Calculations on Ba2MgGa3 (space group Cm, No. 8) with r2SCAN meta-GGA yield a magnetic moment of 0.00 μB per atom.
With a learned potential, quasi-harmonic to first order, on a structure that the potential relaxed and DFT didn't, we obtain for V3BN (space group Cmcm, No. 63) a mean linear thermal expansion at 300 K by a learned potential of 5.4 10⁻⁶/K, a mean linear thermal expansion from 300 to 1000 K by a learned potential of 6.8 10⁻⁶/K, a mean Grüneisen parameter at 300 K by a learned potential of 1.42, a thermal pressure coefficient at 300 K by a learned potential of 4.31 MPa/K, a thermal expansion along a at 300 K by a learned potential of 4.2 10⁻⁶/K and a thermal expansion along b at 300 K by a learned potential of 6.0 10⁻⁶/K.
With r2SCAN meta-GGA, we obtain for Al3SbSe4 (space group C2/m, No. 12) an electronic permittivity by r2SCAN of 5.83.
With PET-OMAD-S (machine-learned potential), we obtain for hcp Re (space group P63/mmc, No. 194) (-2.4% (0001) biaxial strain) a lowest optical phonon at the zone centre (negative if imaginary) of 134.8 cm⁻¹.
Calculations on Sc2SbP (space group P4/mmm, No. 123) with DFT (PBEsol) yield a density of 4.715 g/cm³, a mean distance to the nearest neighbour of 2.774 Å, a mean distance from Sb to its 6 nearest neighbours of 2.775 Å and a mean distance from P to its 6 nearest neighbours of 2.775 Å.
Calculations on Ta2AlC MAX phase (space group P63/mmc, No. 194) with r2SCAN meta-GGA yield a root-mean-square Fermi velocity of 6.86 10⁵ m/s.
With r²SCAN+rVV10, we obtain for NaZn2GaSe4 (space group R-3m, No. 166) a volume of 21.9 Å³ per atom.
With DFT-LDA, we obtain for AlIn (space group P4/mmm, No. 123) a volume of 20.6 Å³ per atom.